Simulation summary

Crystal, Theory, Remark, S_vib(300 K) [k_B per atom], Zero-point vibrational energy [meV per atom]
amorphous Ta36Al35Hf29 oxide, r2SCAN+rVV10, a learned potential made the glass, 2.19, 76.5